First-principles data

Mg6PdCu2 in Immm, No. 71 by r2SCAN -> interband part of Im ε(ω) at a photon energy of 3 eV 5.6, interband part of Im ε(ω) at a photon energy of 5 eV 2.6
Sr2RhSi3 in Fmmm, No. 69 by r2SCAN -> interband part of Im ε(ω) at a photon energy of 3 eV 10, interband part of Im ε(ω) at a photon energy of 5 eV 4.8
PaFeSi in Cmcm by r2SCAN -> interband part of Im ε(ω) at a photon energy of 0.5 eV 38, interband part of Im ε(ω) at a photon energy of 0.75 eV 64, interband part of Im ε(ω) at a photon energy of 1 eV 42, interband part of Im ε(ω) at a photon energy of 1.25 eV 29, interband part of Im ε(ω) at a photon energy of 1.5 eV 27, interband part of Im ε(ω) at a photon energy of 2 eV 25
RhAsO4 in Cmmm, No. 65 by r2SCAN -> interband part of Im ε(ω) at a photon energy of 0.5 eV 0.19, interband part of Im ε(ω) at a photon energy of 0.75 eV 0.12, interband part of Im ε(ω) at a photon energy of 1 eV 0.13, interband part of Im ε(ω) at a photon energy of 1.25 eV 0.19, interband part of Im ε(ω) at a photon energy of 1.5 eV 0.45, interband part of Im ε(ω) at a photon energy of 2 eV 0.72